Calculated properties

* rocksalt CaO: RPBE computed Eg (direct) 4.15 eV [measured: smallest direct gap = 6.88 eV (NaCl structure, 2 K, at X)]
* Cu3In2(PO4)4 (space group P21/c): r2SCAN+U computed Eg (direct) 2.08 eV